HSE06 hybrid DFT gives Au4Cu4Ge (space group I4/mmm, #139) a calculated band gap Eg of 0.00 eV.